DFT results

| Formula | Space group | Case | Theory | Net moment [μB/atom] |
|---|---|---|---|---|
| SrCaFe(PO$_4$)$_2$ | P$\bar{1}$ | - | r2SCAN+U | 0.0 |
| BaCoO$_3$ (barium cobaltite) | Cmcm | (100) surface, 5.7 Å slab | HSEsol | 0.6 |